DFT results

SrLaPS (R3m) | HSE06 | mean atomic volume: 27.9 Å³ per atom
Ba4NiTa10O30 (C2) | r2SCAN+U | mean atomic volume: 13.4 Å³ per atom